Simulation summary

BiAs7S12 [#6], +1.6% (010) biaxial strain by B3PW91 → calculated Eg (direct) 2.143 eV
La2YRh4Ge3 [#115] by r2SCAN → color coordinate L* 76, CIE a* -4, b* 5, CIE 1976 a,b chroma 6
alpha-quartz SiO2 [P3221], C on Si's site next to N on O's site by HSE06 → association energy (Fermi level in the middle of the gap, positive = bound) 0.70 eV, association energy (neutral pair from neutral constituents, positive = bound) 0.84 eV
CaBe2Ge2-type ThNi2P2, (112) surface by the study of adsorption in HSE06 (starting from r²SCAN's structures) → E_ads of COOH (HSE06) -1.95 eV, HSE06 adsorption energy difference (COOH minus HCOO) 0.876 eV, E_ads of HCOO (HSE06) -2.82 eV
SrPtAl6 [#123], neutral V_Al defect (5-fold site), 32 atoms/cell by r2SCAN → density of states within about 0.4 eV of the Fermi energy 0.306 states/eV per atom
Li3Cu2O4 [C2/m] by r2SCAN → formation energy per atom -1.43 eV/atom
amorphous Si64Mg36 oxide by r²SCAN+rVV10 (remark: a learned potential made the glass) → Cahill–Pohl κ_min at room temperature 1.1 W m⁻¹ K⁻¹, Cahill-Pohl minimum thermal conductivity at high temperature 1.3 W m⁻¹ K⁻¹, longitudinal wave velocity 6.17 km s⁻¹, transverse elastic wave velocity 3.57 km s⁻¹
FeCoSn2 [#10] by r2SCAN → Fe 3d partial density of states at the Fermi level per eV per Fe atom 0.51, Co 3d partial density of states at the Fermi level per eV per Co atom 0.53, Sn 5s partial density of states at the Fermi level per eV per Sn atom 0.023, Sn 5p partial density of states at the Fermi level per eV per Sn atom 0.17
double perovskite Tb2NiMnO6 by r²SCAN+U → average phonon frequency of the Tb atoms 136 cm^-1, average phonon frequency of the Ni atoms 240 cm^-1, average phonon frequency of the Mn atoms 353 cm^-1, average phonon frequency of the O atoms 439 cm^-1
stibioclaudetite (SbAsO3) [#14] by r²SCAN+rVV10 → interlayer sliding barrier 8.26 meV Å⁻², interlayer slip barrier (harder-to-shear interface if there are two) 8.26 meV Å⁻²
AgAsO4 [#15] by r2SCAN → elastic stiffness C46 4.3 GPa
CuAl0.75Ga0.25Te2 [#122], disordered solid solution by HSE06 → calculated band gap including spin-orbit coupling 1.72 eV, calculated band gap bowing parameter 0.91 eV
ZnS [#156], +2% (10-10) biaxial strain by HSE06 → calculated Eg (direct) 3.171 eV [experiment: unstrained ZnS (zincblende, F-43m): band gap = 3.66 eV (300 K)]
ThPd6Pb [P4/mmm] by r2SCAN → color coordinate L* 79, CIE a* -2, b* 2, CIE 1976 a,b chroma 3
LaAuAl3 [#107] by PBEsol+SOC → superconducting Tc (mu* = 0.10) 0.00 K, superconducting Tc (mu* = 0.16) 0.00 K
Mg2FeWO6 [#1] by r²SCAN+U (remark: Some of its fitted couplings may be false, so none of these values can be relied on) → Curie–Weiss temperature -12 K